According to DFT (r2SCAN), orthorhombic Er₆Ni₂Sn (space group Immm) has a Sn 5p PDOS per atom integrated over occupied states of 3.1 and an occupied Sn 5p band centre relative to EF of -2.57 eV. According to DFT (r2SCAN), tetragonal Fe₂Co₅AlB₂ (space group P4/mbm) has a B 2p PDOS per atom integrated over occupied states of 2.7 and an occupied B 2p band centre relative to EF of -4.91 eV. According to DFT (r2SCAN), monoclinic BaCa₂Ag₂ (space group P2₁/m) has a Ba 5p PDOS per atom integrated over occupied states of 6.0, an occupied Ba 5p band centre relative to EF of -14.45 eV, an Ag 4d PDOS per atom integrated over occupied states of 9.9 and an occupied Ag 4d band centre relative to EF of -5.11 eV. At the DFT (r2SCAN) level, Ba2Ag5Sn3 (space group Ibam) shows a Ba 5p PDOS per atom integrated over occupied states of 6.0, an occupied Ba 5p band centre relative to EF of -13.70 eV, an Ag 4d PDOS per atom integrated over occupied states of 9.8, an occupied Ag 4d band centre relative to EF of -4.85 eV, a Sn 5s PDOS per atom integrated over occupied states of 1.7 and an occupied Sn 5s band centre relative to EF of -7.20 eV. According to DFT (r2SCAN), hexagonal V₄C₃S (space group P6₃/mmc) has a V 3d PDOS per atom integrated over occupied states of 3.8, an occupied V 3d band centre relative to EF of -3.42 eV, a C 2p PDOS per atom integrated over occupied states of 3.3, an occupied C 2p band centre relative to EF of -4.58 eV, a S 3p PDOS per atom integrated over occupied states of 4.6 and an occupied S 3p band centre relative to EF of -5.64 eV. According to DFT (r2SCAN), tetragonal TiFeRuGa (space group I-4m2) has a Ti 3d PDOS per atom integrated over occupied states of 2.8, an occupied Ti 3d band centre relative to EF of -2.19 eV, a Fe 3d PDOS per atom integrated over occupied states of 6.8, an occupied Fe 3d band centre relative to EF of -2.09 eV, a Ru 4d PDOS per atom integrated over occupied states of 7.5 and an occupied Ru 4d band centre relative to EF of -2.57 eV. According to DFT (r2SCAN), Ti2Fe2CoIrAl2 (space group P-4m2) has an Ir 5d PDOS per atom integrated over occupied states of 8.0, an iridium 5d band centre (filled states only, valence band top at zero) of -3.76 eV, an Al 3p PDOS per atom integrated over occupied states of 2.5 and an aluminum 3p band centre (filled states only, valence band top at zero) of -3.58 eV. At the DFT (r2SCAN) level, orthorhombic Pd₄CuTe (space group Cmcm) shows a Pd 4d PDOS per atom integrated over occupied states of 9.4, an occupied Pd 4d band centre relative to EF of -2.81 eV, a Cu 3d PDOS per atom integrated over occupied states of 9.8, an occupied Cu 3d band centre relative to EF of -2.10 eV, a Te 5s PDOS per atom integrated over occupied states of 1.7 and an occupied Te 5s band centre relative to EF of -12.56 eV. At the DFT (r2SCAN) level, La2Fe2Si2C (space group C2/m) shows a La 5d PDOS per atom integrated over occupied states of 2.2, a La 4f PDOS per atom integrated over occupied states of 0.2, an occupied La 4f band centre relative to EF of -1.99 eV, a Fe 3d PDOS per atom integrated over occupied states of 6.8, an occupied Fe 3d band centre relative to EF of -2.46 eV and a Si 3p PDOS per atom integrated over occupied states of 3.0. According to DFT (r2SCAN), tetragonal ordered Zr₁.₅Ti₀.₅Rh (space group P4mm) has a Zr 4d PDOS per atom integrated over occupied states of 3.1, an occupied Zr 4d band centre relative to EF of -1.90 eV, a Ti 3d PDOS per atom integrated over occupied states of 2.8, an occupied Ti 3d band centre relative to EF of -1.59 eV, a Rh 4d PDOS per atom integrated over occupied states of 8.3 and an occupied Rh 4d band centre relative to EF of -3.13 eV. According to DFT (r2SCAN), cubic Y₄PtGa₁₂ (space group Im-3m) has an Y 4d PDOS per atom integrated over occupied states of 2.3, an occupied Y 4d band centre relative to EF of -2.78 eV, a Pt 5d PDOS per atom integrated over occupied states of 8.9, an occupied Pt 5d band centre relative to EF of -4.09 eV, a Ga 4s PDOS per atom integrated over occupied states of 1.1 and an occupied Ga 4s band centre relative to EF of -6.50 eV. At the DFT (r2SCAN) level, orthorhombic SrMgGa₂Si (space group Imm2) shows a Ga 4s PDOS per atom integrated over occupied states of 1.2, an occupied Ga 4s band centre relative to EF of -7.00 eV, a Ga 4p PDOS per atom integrated over occupied states of 2.7, an occupied Ga 4p band centre relative to EF of -3.27 eV, a Si 3p PDOS per atom integrated over occupied states of 3.5 and an occupied Si 3p band centre relative to EF of -3.05 eV. At the DFT (r2SCAN) level, tetragonal CaZrPt (space group P4/nmm) shows a Zr 4d PDOS per atom integrated over occupied states of 3.2, an occupied Zr 4d band centre relative to EF of -2.29 eV, a Pt 5d PDOS per atom integrated over occupied states of 9.0 and an occupied Pt 5d band centre relative to EF of -3.90 eV. According to r2SCAN+rVV10, triclinic C₁₀H₈O₄N₆ (space group P-1) has a N 2p PDOS per atom integrated over occupied states of 2.9 and a nitrogen 2p band centre (filled states only, valence band top at zero) of -5.77 eV. According to DFT (r2SCAN), IrZn4Ga (space group C2/c) has an Ir 5d PDOS per atom integrated over occupied states of 8.5, an occupied Ir 5d band centre relative to EF of -3.00 eV, a Zn 3d PDOS per atom integrated over occupied states of 10, an occupied Zn 3d band centre relative to EF of -7.84 eV, a Ga 4s PDOS per atom integrated over occupied states of 1.5 and an occupied Ga 4s band centre relative to EF of -7.43 eV. At the DFT (r2SCAN) level, tetragonal SrAg₃Ga (space group I4mm) shows an Ag 4d PDOS per atom integrated over occupied states of 9.8, an occupied Ag 4d band centre relative to EF of -4.99 eV, a Ga 4s PDOS per atom integrated over occupied states of 1.5, an occupied Ga 4s band centre relative to EF of -6.42 eV, a Ga 4p PDOS per atom integrated over occupied states of 2.8 and an occupied Ga 4p band centre relative to EF of -2.33 eV.